Calculated properties

RbTcI6 (C2/m) | r²SCAN+rVV10 | formation energy: -0.50 eV per atom
BaSrFeRuO6 (F-43m), 1 + 1 superlattice | DFT-HSE06 (remark: not the ground state) | calculated band gap: 1.48 eV
triclinic Al₁₇O₂₁N₃ (P1), missing nitrogen atom (v_N), site at 0.86 0.09 0.84, multiplicity 1, Wyckoff letter a | DFT-HSE06 (remark: further charges may be stable) | transition level above valence band (+3/+2): 1.37 eV | transition level below conduction band (+3/+2): 4.50 eV | transition level above valence band (+2/+1): 1.68 eV | transition level below conduction band (+2/+1): 4.19 eV | transition level above valence band (+1/0): 5.41 eV | transition level below conduction band (+1/0): 0.46 eV
triclinic C₂₆H₂₆Br₂CuN₆O₂S₂ (P1̄) | DFT-HSE06 | calculated band gap: 2.59 eV